Simulation summary

- Zn2As2O7 (Fd-3m): HSE06 calculated least direct gap 2.99 eV, density 6.17 g/cm³, energy above competing phases 123 meV/atom